Calculated properties

BaSr2Mg3O6 [C2] was studied in SevenNet-0 (machine-learned potential), where its cell volume V equals 394.7 Å³, its number of atoms in the cell equals 24 and its volume per atom equals 16.45 Å³.
SnSi₃Ge₄ [#8] was studied in r²SCAN, where its cell volume V (16 atoms) equals 369.0 Å³ and its volume per atom equals 23.06 Å³.
Within GGA-PBE, LiIr [#221] is found to have a cell volume V of 24.24 Å³ and a number of formula units Z of 1.
Ca₇GeTe₈F₄₈ [#160] was studied in r²SCAN0, where its cell volume V (hexagonal axes, 192 atoms) equals 3540 Å³.